Compound; Space group; Theory; Result
Tl2UCl6; C2/m; r2SCAN+U; "effective valence band density of states (300 K) 5e+20 cm⁻³; splitting between the top valence band and the next same-spin band 0.05 eV; energy distance to the opposite-spin VBM 1.44 eV"
LaCeO2Te; No. 107; r2SCAN; "effective valence band density of states (300 K) 1.6e+21 cm⁻³; splitting between the top valence band and the next same-spin band 1.24 eV; energy distance to the opposite-spin VBM 1.30 eV"
ordered Cs0.5Rb0.5EuSb; No. 99; r2SCAN+rVV10; "effective valence band density of states (300 K) 5.2e+21 cm⁻³; splitting between the top valence band and the next same-spin band 0.00 eV; energy distance to the opposite-spin VBM 1.09 eV"
ZnFeSnF6; C2; r2SCAN+U; "effective valence band density of states (300 K) 8.5e+20 cm⁻³; splitting between the top valence band and the next same-spin band 0.98 eV; energy distance to the opposite-spin VBM 0.80 eV"
Li2ScNpTe4; No. 10; r2SCAN+rVV10; "effective valence band density of states (300 K) 1.3e+19 cm⁻³; splitting between the top valence band and the next same-spin band 0.03 eV; energy distance to the opposite-spin VBM 0.87 eV"
Cs2Pu3RuO12; No. 12; r2SCAN; "effective valence band density of states (300 K) 1.7e+20 cm⁻³; splitting between the top valence band and the next same-spin band 0.30 eV; energy distance to the opposite-spin VBM 1.08 eV"
CsNiPO4·6H2O; F-43m; r2SCAN+U; "effective valence band density of states (300 K) 1.4e+21 cm⁻³; splitting between the top valence band and the next same-spin band 0.04 eV; energy distance to the opposite-spin VBM 0.10 eV"
LiCr2TiO6; P1; r2SCAN+U; "effective valence band density of states (300 K) 9.7e+19 cm⁻³; splitting between the top valence band and the next same-spin band 0.18 eV; energy distance to the opposite-spin VBM 1.34 eV"
BaMn2Fe4O11; No. 9; r2SCAN+U; "effective valence band density of states (300 K) 4.4e+19 cm⁻³; splitting between the top valence band and the next same-spin band 0.00 eV; energy distance to the opposite-spin VBM 0.31 eV"
UO(P2O7); C2/m; r2SCAN+rVV10; "effective valence band density of states (300 K) 1.8e+21 cm⁻³; valence-band separation Ev1 − Ev2 0.10 eV"
MgV8O20; No. 6; HSE06; effective valence band density of states (300 K) 2.1e+20 cm⁻³
LiCrV(P2O7)2; P1; r2SCAN+U; "effective valence band density of states (300 K) 4.4e+20 cm⁻³; splitting between the top valence band and the next same-spin band 0.05 eV; energy distance to the opposite-spin VBM 0.82 eV"
Li2SrMnCl6; No. 146; r2SCAN+U; "effective valence band density of states (300 K) 7.3e+20 cm⁻³; splitting between the top valence band and the next same-spin band 0.00 eV; energy distance to the opposite-spin VBM 0.73 eV"
RbGeVSe3; No. 11; r2SCAN+rVV10; "effective valence band density of states (300 K) 3.4e+19 cm⁻³; splitting between the top valence band and the next same-spin band 0.50 eV; energy distance to the opposite-spin VBM 0.15 eV"
C12H36Cl2P4W; I-42m; r2SCAN+rVV10; "effective valence band density of states (300 K) 1e+21 cm⁻³; splitting between the top valence band and the next same-spin band 0.00 eV; energy distance to the opposite-spin VBM 0.12 eV"
CsMgTiF6; No. 74; r2SCAN+U; "effective valence band density of states (300 K) 2.4e+21 cm⁻³; splitting between the top valence band and the next same-spin band 0.00 eV"
CaBi2ScO6; No. 146; r2SCAN; "effective valence band density of states (300 K) 1.6e+20 cm⁻³; splitting between the top valence band and the next same-spin band 0.45 eV; energy distance to the opposite-spin VBM 0.25 eV"
C7H3NO6U; No. 14; r2SCAN+rVV10; "effective valence band density of states (300 K) 2.6e+20 cm⁻³; valence-band separation Ev1 − Ev2 0.00 eV"
K2Ni3F8; No. 12; r2SCAN+U; "effective valence band density of states (300 K) 8.4e+20 cm⁻³; splitting between the top valence band and the next same-spin band 0.04 eV; energy distance to the opposite-spin VBM 0.00 eV"
MgIn2VO6; No. 1; r2SCAN+U; "effective valence band density of states (300 K) 2.7e+20 cm⁻³; splitting between the top valence band and the next same-spin band 1.43 eV; energy distance to the opposite-spin VBM 1.36 eV"
double perovskite Sm2CoMnO6; -; r2SCAN+U; "effective valence band density of states (300 K) 1.3e+20 cm⁻³; splitting between the top valence band and the next same-spin band 0.00 eV; energy distance to the opposite-spin VBM 0.03 eV"
NaLiRuF6; No. 15; r2SCAN; "effective valence band density of states (300 K) 2.2e+21 cm⁻³; splitting between the top valence band and the next same-spin band 0.00 eV; energy distance to the opposite-spin VBM 0.71 eV"
CuMg30NiO32; No. 123; r2SCAN+U; "effective valence band density of states (300 K) 2.5e+20 cm⁻³; splitting between the top valence band and the next same-spin band 0.97 eV; energy distance to the opposite-spin VBM 0.01 eV"
C6H20CoN2O12; No. 2; r2SCAN+U+rVV10; "effective valence band density of states (300 K) 2.1e+21 cm⁻³; splitting between the top valence band and the next same-spin band 0.09 eV; energy distance to the opposite-spin VBM 0.01 eV"